Simulation summary

1. Al4InPAs4 [R3m, #160]: GFN1-xTB (tight binding) volume of the unit cell (hexagonal axes) 675.7 Å³, number of atoms in the cell 30
2. Ni2SrP2 [I4/mmm, #139]: r²SCAN volume of the conventional unit cell 167.8 Å³, number of formula units Z 2
3. CeCmO4 [R-3m, #166]: r²SCAN volume of the unit cell (hexagonal axes, 18 atoms) 239.2 Å³
4. cubic gallium antimonide: DFT-LDA volume of the unit cell 222.1 Å³, number of formula units Z 4
5. AlGa2InO6 [C2/m, #12]: r²SCAN unit cell volume 441.2 Å³, number of atoms in the cell 40
6. NbPt2Ta3 [Pmc21]: DFT-LDA unit cell volume 200.8 Å³, number of formula units Z 2, volume per atom 16.73 Å³
7. In2Ag8Mg [C2/m, #12]: GGA-PBEsol unit cell volume (Z = 2) 388.1 Å³
8. CaAs2O6 [P-31m]: r²SCAN cell volume V 103.4 Å³, number of formula units Z 1
9. CsRb2NpF8 [I-4m2]: r2SCAN+U volume of the conventional unit cell (24 atoms) 483.6 Å³
10. Fe6NbSi6 [P6/mmm, #191]: SevenNet-0 (machine-learned potential) conventional cell volume (Z = 1) 153.8 Å³
11. alpha-quartz silica [P3221, #154]: DFT-LDA cell volume (9 atoms) 103.3 Å³, volume per atom 11.48 Å³
12. BiPd2Ca5 [I4/mcm, #140]: DFT-LDA cell volume V (32 atoms) 843.8 Å³
13. Nb2BiKO6 [P4/mmm, #123]: GGA-PBE conventional cell volume (Z = 1) 133.6 Å³, volume per atom 13.36 Å³
14. CuInP2S6 [Cc]: DFT-LDA volume of the unit cell (Z = 4) 775.6 Å³, volume per atom 19.39 Å³
15. Sc4TaN5 [R-3m]: r²SCAN cell volume V (hexagonal axes) 333.9 Å³, number of formula units Z 3, volume per atom 11.13 Å³
16. Al2RhLi [Fm-3m, #225]: r2SCAN+rVV10 conventional cell volume (16 atoms) 214.1 Å³
17. NbTaCN [P3m1, #156]: SCAN volume of the conventional unit cell (4 atoms) 43.12 Å³
18. Ge2BiSb3S8 [Cm]: vdW-DF2 volume of the unit cell (28 atoms) 781.2 Å³, volume per atom 27.90 Å³
19. CdHg3Se2Te2 [Pmm2, #25]: r²SCAN cell volume (8 atoms) 258.9 Å³
20. Al2Cd3ZnSr2Si2 [C2, #5]: GGA-PBEsol conventional cell volume (20 atoms) 432.2 Å³, volume per atom 21.61 Å³
21. WMoSe4 [P-6m2]: DFT-LDA conventional cell volume 116.4 Å³, number of formula units Z 1, volume per atom 19.40 Å³
22. NbHfSc2Ge2 [P-4m2, #115]: r²SCAN unit cell volume 118.5 Å³, number of atoms in the cell 6
23. Gd8Lu7YO24 [P-1]: r²SCAN unit cell volume (Z = 1) 552.8 Å³
24. Li2SiH6 [P42/mnm, #136]: r²SCAN unit cell volume (Z = 2) 144.5 Å³